compound  space group  case  functional  density of states within about 0.2 eV of the Fermi level [states/eV per atom]
orthorhombic IrRu5CrTi  Amm2, #38  at p = 8 GPa  r2SCAN meta-GGA  0.954